First-principles data

compound; symmetry; functional; result
cubic NbMo; Pm-3m, No. 221; r2SCAN; "volume of the conventional unit cell 33.36 Å³; number of atoms in the cell 2"
RbInThCl6; P-31c; r²SCAN+rVV10; "volume of the unit cell 626.2 Å³; number of atoms in the cell 18"
Cs2NaCeCl6; Fm-3m; r²SCAN+rVV10; conventional cell volume (Z = 4) 1274 Å³
orthorhombic Ru4Ni; Immm, No. 71; r²SCAN+rVV10; "unit cell volume (Z = 2) 129.0 Å³; volume per atom 12.90 Å³"
thiospinel CuV2S4; -; rev-vdW-DF2; "volume of the conventional unit cell 935.2 Å³; number of atoms in the cell 56"
tetragonal InY2Pd3; P4/mmm, No. 123; r²SCAN+SOC; "unit cell volume 120.9 Å³; number of atoms in the cell 6"
RbBe2PS; P3m1; r2SCAN; volume of the unit cell (Z = 1) 93.20 Å³
rhombohedral Cd4ZnSTe4; R3m, No. 160; r²SCAN0; "cell volume (hexagonal axes, 30 atoms) 943.7 Å³; volume per atom 31.46 Å³"